DFT results

- hexagonal yttrium ruthenium silicide YRu₃Si₂ (No. 191): DFT-r2SCAN principal EFG component Vzz at the Y site 2.21 ×10²¹ V/m², ηQ(Y) 0.00, principal EFG component Vzz at the Ru site 3.18 ×10²¹ V/m², ηQ(Ru) 0.38, magnitude of the Ru quadrupole coupling constant 35.3 MHz, maximum ruthenium nuclear quadrupole resonance (NQR) frequency 10.3 MHz
- tetragonal Ni₁₂Cu₅Zn₅InTe₂ (No. 123): DFT-r2SCAN formation enthalpy -0.11 eV atom⁻¹
- orthorhombic sodium zinc orthosilicate (No. 33): r2SCAN shifted to the HSE06 gap static index of refraction (electronic only) 1.59, optical permittivity ε_opt 2.52, 589 nm refractive index 1.60, long-wavelength birefringence 0.006, Δn(589 nm) 0.006, Abbe number Vd 54
- C10H8N2O8 (P21/c): r2SCAN+rVV10 shifted to the HSE06 gap static index of refraction (electronic only) 1.84, optical permittivity ε_opt 3.40, 589 nm refractive index 1.92, long-wavelength birefringence 0.513, Δn(589 nm) 0.602, Abbe number Vd 14